Simulation summary

CeBr4 (space group C2/m, monoclinic) by HSE06 → theoretical E_g (monolayer) 2.16 eV